DFT results

Formula	Space group	Case	Functional	Remark	Result	experiment
davemaoite (CaSiO$_3$)	Pm$\bar{3}$m	+2% uniaxial strain along [001], other dimensions held	LDA	-	wavenumber of the lowest-lying optical phonon at the Brillouin zone centre (negative if imaginary) 201.3 cm⁻¹; average high-frequency dielectric constant 3.832; orientationally averaged refractive index in the long-wavelength limit 1.958; optical birefringence (extraordinary minus ordinary) 0.008	unstrained CaSiO3 (wollastonite, P-1): refractive index = 1.63 (at 589 nm, single value), size of the birefringence = 0.014 (single crystal, at 589 nm)
trigonal HfWSe$_2$Te$_2$	P3m1	-	rVV10	-	wavenumber of the lowest-lying optical phonon at the Brillouin zone centre (negative if imaginary) 17.00 cm⁻¹	-
tetragonal CoSi$_2$	I4/mcm	-	PET-OMAD-S (machine-learned potential)	-	wavenumber of the lowest-lying optical phonon at the Brillouin zone centre (negative if imaginary) 175.8 cm⁻¹	-
monoclinic Lu$_3$HfPd$_4$	Cm	+1.6% uniaxial strain along [001]	HSE06	-	wavenumber of the lowest-lying optical phonon at the Brillouin zone centre (negative if imaginary) 35.90 cm⁻¹	-
monoclinic MgSbO$_2$F	P2$_1$/m	-	rVV10	-	wavenumber of the lowest-lying optical phonon at the Brillouin zone centre (negative if imaginary) 86.82 cm⁻¹	-
CdSnSb2	I-42d	+2.4% biaxial strain in the (100) plane	r²SCAN	doubtful: differences from other cells or methods may come from unequal k-meshes, smearings or other settings	wavenumber of the lowest-lying optical phonon at the Brillouin zone centre (negative if imaginary) 36.35 cm⁻¹	-
cubic Nb$_3$CrC$_4$	Pm$\bar{3}$m	+1% biaxial strain in the (001) plane	PET-OMat-S (machine-learned potential)	-	wavenumber of the lowest-lying optical phonon at the Brillouin zone centre (negative if imaginary) 96.65 cm⁻¹	-
monoclinic Nb$_5$Hf	C2/m	-0.5% uniaxial strain along [100]	GGA-PBEsol	-	wavenumber of the lowest-lying optical phonon at the Brillouin zone centre (negative if imaginary) 93.91 cm⁻¹	-
ScPd2Au	P4/mmm	-	PET-OMat-S (machine-learned potential)	-	wavenumber of the lowest-lying optical phonon at the Brillouin zone centre (negative if imaginary) 111.2 cm⁻¹	-
A15 Ta$_3$Au	-	+1% biaxial strain in the (001) plane	r²SCAN	-	wavenumber of the lowest-lying optical phonon at the Brillouin zone centre (negative if imaginary) 71.44 cm⁻¹	-
hexagonal Be$_2$Nb	P6/mmm	-	HISS	-	wavenumber of the lowest-lying optical phonon at the Brillouin zone centre (negative if imaginary) 440.6 cm⁻¹	-
orthorhombic Sc$_3$Bi$_2$Se	Immm	-	r²SCAN	-	wavenumber of the lowest-lying optical phonon at the Brillouin zone centre (negative if imaginary) 52.39 cm⁻¹	-
AlPSnS	P3m1	-	optB88-vdW	-	wavenumber of the lowest-lying optical phonon at the Brillouin zone centre (negative if imaginary) 71.56 cm⁻¹	-
CuPbAsO4	P-1	-0.75% biaxial strain in the (001) plane	r²SCAN	-	wavenumber of the lowest-lying optical phonon at the Brillouin zone centre (negative if imaginary) 52.25 cm⁻¹; average high-frequency dielectric constant 4.316; orientationally averaged refractive index in the long-wavelength limit 2.078	-
orthorhombic MnIr$_2$	Cmmm	+3.6% uniaxial strain along [010], other dimensions held	r²SCAN	-	wavenumber of the lowest-lying optical phonon at the Brillouin zone centre (negative if imaginary) 92.46 cm⁻¹	-
tetragonal CuCd$_2$AlS$_4$	I$\bar{4}$	-	r²SCAN+D4	-	wavenumber of the lowest-lying optical phonon at the Brillouin zone centre (negative if imaginary) 61.50 cm⁻¹; average high-frequency dielectric constant 5.901; orientationally averaged refractive index in the long-wavelength limit 2.429	-
LaCu4In	F-43m	-2% biaxial strain in the (001) plane	GGA-PBEsol	-	wavenumber of the lowest-lying optical phonon at the Brillouin zone centre (negative if imaginary) 102.8 cm⁻¹	-
orthorhombic HgBr$_2$	Cmc2$_1$	at 1.5 GPa	rev-vdW-DF2	-	wavenumber of the lowest-lying optical phonon at the Brillouin zone centre (negative if imaginary) 18.53 cm⁻¹	-
rhombohedral CsErS$_2$	R$\bar{3}$m	+1.2% biaxial strain in the (0001) plane	GGA-PBEsol	-	wavenumber of the lowest-lying optical phonon at the Brillouin zone centre (negative if imaginary) 55.92 cm⁻¹	-
rhombohedral Pb$_2$CdSnTe$_4$	R3m	+2% uniaxial strain along [0001], other dimensions held	GGA-PBEsol	-	wavenumber of the lowest-lying optical phonon at the Brillouin zone centre (negative if imaginary) 36.41 cm⁻¹	-
cubic Cu$_3$N	Pm$\bar{3}$m	+2.25% biaxial strain in the (001) plane, other dimensions held	HSE06	-	wavenumber of the lowest-lying optical phonon at the Brillouin zone centre (negative if imaginary) 103.9 cm⁻¹	-
rhombohedral RuCuAl$_2$	R3m	-	HSE06	-	wavenumber of the lowest-lying optical phonon at the Brillouin zone centre (negative if imaginary) 95.71 cm⁻¹	-
rhombohedral LiSnAs	R$\bar{3}$m	-2% biaxial strain in the (10-10) plane	r²SCAN	-	wavenumber of the lowest-lying optical phonon at the Brillouin zone centre (negative if imaginary) 61.78 cm⁻¹	-
monoclinic Sr$_2$AuBiO$_6$	C2/m	-	r²SCAN	-	wavenumber of the lowest-lying optical phonon at the Brillouin zone centre (negative if imaginary) 80.06 cm⁻¹; average high-frequency dielectric constant 4.952; orientationally averaged refractive index in the long-wavelength limit 2.225	-